DFT results

Interstitial Al in SrAl2S4 (Fddd) was studied in r2SCAN with HSE06 band edges, where its transition level above valence band (+3/+2) equals 1.62 eV, its transition level below conduction band (+3/+2) equals 3.19 eV, its transition level above valence band (+2/+1) equals 1.70 eV, its transition level below conduction band (+2/+1) equals 3.12 eV, its transition level above valence band (+1/-1) equals 3.28 eV and its transition level below conduction band (+1/-1) equals 1.54 eV.

Within HSE06, P on Si's site in ZnSiSb2 (I-42d) is found to have a transition level above valence band (+1/0) of 0.78 eV, a transition level below conduction band (+1/0) of 0.40 eV, a transition level above valence band (0/-1) of 1.00 eV and a transition level below conduction band (0/-1) of 0.17 eV.

A F_O center in niobium dioxide (P2_1/c) (Wyckoff position 4e at (0.4, 0.2, 0.61)) was studied in r2SCAN with HSE06 band edges (remark: further charges may be stable), where its transition level above valence band (+1/0) equals 1.17 eV and its transition level below conduction band (+1/0) equals 0.01 eV.

Within DD-RSH-CAM, a H_i center in strontium zirconate (Pnma) is found to have a transition level above valence band (+1/-1) of 5.09 eV and a transition level below conduction band (+1/-1) of 1.50 eV.

Within HSE06, a vanadium-on-Zn substitution in BaLa2ZnS5 (I4/mcm) (remark: further charges may be stable) is found to have a transition level above valence band (+2/+1) of 0.31 eV, a transition level below conduction band (+2/+1) of 2.02 eV, a transition level above valence band (+1/0) of 1.51 eV and a transition level below conduction band (+1/0) of 0.82 eV.

Within PBE0, the (F_O–N_O) defect complex in zircon-type ZrSiO4 is found to have a transition level above valence band (+2/+1) of 1.51 eV and a transition level above valence band (+1/0) of 2.48 eV.

An O_P center in AgP15 (P-1) (lattice site 2i, frac. coords [0.37, 0.55, 0.63]) was studied in r2SCAN+rVV10 with HSE06 band edges, where its transition level above valence band (+1/-1) equals 1.10 eV and its transition level below conduction band (+1/-1) equals 0.55 eV.

The (Hf_Si–V_Si) defect complex in beta-silicon nitride was studied in HSE06 (remark: Hf_Si–v_Si(0) can rearrange into a lower defect; the host may rearrange around Hf_Si–v_Si(0); the host may rearrange around Hf_Si–v_Si(-1); Hf_Si–v_Si can rearrange into a lower defect), where its transition level above valence band (0/-1) equals 1.50 eV and its transition level below conduction band (0/-1) equals 4.28 eV.

A C_O center in glassy Zr33.33O66.67 (average over sites) was studied in HSE06 (remark: this method failed its lab check; a learned potential made the glass), where its transition level above valence band (+2/+1) equals 3.09 eV, its transition level below conduction band (+2/+1) equals 2.12 eV, its transition level above valence band (+1/0) equals 3.18 eV, its transition level below conduction band (+1/0) equals 2.02 eV, its transition level above valence band (-1/-2) equals 2.97 eV and its transition level below conduction band (-1/-2) equals 2.24 eV.

A Te_Cd center in ordered Mg0.75Cd0.25Te (P-4m2) was studied in r2SCAN+rVV10 with HSE06 band edges, where its transition level above valence band (-1/-2) equals 1.72 eV and its transition level below conduction band (-1/-2) equals 1.05 eV.

Within DD-RSH-CAM, a V_Ag center in AgZnInSe3 (Cm) is found to have a transition level above valence band (+1/0) of 0.08 eV, a transition level below conduction band (+1/0) of 1.27 eV, a transition level above valence band (0/-1) of 0.09 eV and a transition level below conduction band (0/-1) of 1.25 eV.

A V_O center in zinc gallate (Imma) (8h site at (0, 0.01, 0.24)) was studied in r2SCAN with HSE06 band edges (remark: further charges may be stable), where its transition level above valence band (+2/+1) equals 2.10 eV, its transition level below conduction band (+2/+1) equals 1.26 eV, its transition level above valence band (+1/0) equals 2.20 eV and its transition level below conduction band (+1/0) equals 1.17 eV.

Within HSE06, F on O's site next to interstitial H in alpha-SnO (P4/nmm) is found to have a transition level above valence band (+2/0) of 0.29 eV.

A N_O center in RbZn(HSeO3)2Cl (P2/c) (Wyckoff position 4g (0.25, 0.45, 0.12)) was studied in DD-RSH-CAM, where its transition level above valence band (+1/0) equals 2.28 eV, its transition level below conduction band (+1/0) equals 5.77 eV, its transition level above valence band (0/-1) equals 2.99 eV and its transition level below conduction band (0/-1) equals 5.05 eV.

Within HSE06, a V_Te center in LaSb3Te6 (P2_1/m) (Wyckoff position 2e at (0.13, 0.25, 0.48)) (remark: further charges may be stable) is found to have a transition level above valence band (+2/0) of 0.43 eV and a transition level below conduction band (+2/0) of 0.40 eV.

Within HSE06, a V_Al center in Cu2Al2SeS3 (C2) (remark: further charges may be stable) is found to have a transition level above valence band (0/-1) of 0.41 eV, a transition level below conduction band (0/-1) of 2.44 eV, a transition level above valence band (-1/-2) of 1.03 eV, a transition level below conduction band (-1/-2) of 1.82 eV, a transition level above valence band (-2/-3) of 1.57 eV and a transition level below conduction band (-2/-3) of 1.28 eV.

A Cu_Cd center in stannite Cu2CdGeTe4 was studied in DD-RSH-CAM, where its transition level above valence band (0/-1) equals 0.04 eV and its transition level below conduction band (0/-1) equals 0.77 eV.

Within r2SCAN, Si on Ga's site next to Zn on Ga's site in InGaZnO4 (P2/m) (an ordered alloy) is found to have a transition level above valence band (+1/0) of -0.07 eV.

Within r2SCAN+rVV10 with HSE06 band edges, a P_Se center in BiAl2Se4 (P4/nnc) (remark: further charges may be stable) is found to have a transition level above valence band (0/-1) of 0.88 eV and a transition level below conduction band (0/-1) of 2.14 eV.

Interstitial As in h-BN (P63/mmc) was studied in r2SCAN+rVV10 with HSE06 band edges, where its transition level above valence band (+2/+1) equals 0.50 eV, its transition level below conduction band (+2/+1) equals 5.02 eV, its transition level above valence band (+1/0) equals 2.27 eV, its transition level below conduction band (+1/0) equals 3.25 eV, its transition level above valence band (0/-1) equals 3.21 eV and its transition level below conduction band (0/-1) equals 2.31 eV.

Within HSE06, a H_i center in Dy3CuGeSe7 (P6_3) (remark: 4f levels left out) is found to have a transition level above valence band (+1/-1) of 1.09 eV and a transition level below conduction band (+1/-1) of 0.95 eV.

Ga on Ge's site in GeSb4S7 (P21/m) was studied in DD-RSH-CAM, where its transition level above valence band (+1/-1) equals 1.06 eV and its transition level below conduction band (+1/-1) equals 0.54 eV.

A V_N center in Mg2GaPN4 (Pmn2_1) (at (0.22, 0.81, 0.09) on the 4b Wyckoff position) was studied in r2SCAN with HSE06 band edges (remark: further charges may be stable), where its transition level above valence band (+3/+2) equals 0.45 eV, its transition level below conduction band (+3/+2) equals 3.60 eV, its transition level above valence band (+2/+1) equals 0.60 eV, its transition level below conduction band (+2/+1) equals 3.45 eV, its transition level above valence band (+1/0) equals 2.33 eV and its transition level below conduction band (+1/0) equals 1.72 eV.

Within r2SCAN with HSE06 band edges, interstitial H in TiSn9O20 (C2/m) (remark: further charges may be stable) is found to have a transition level above valence band (+1/0) of 2.83 eV and a transition level below conduction band (+1/0) of 0.44 eV.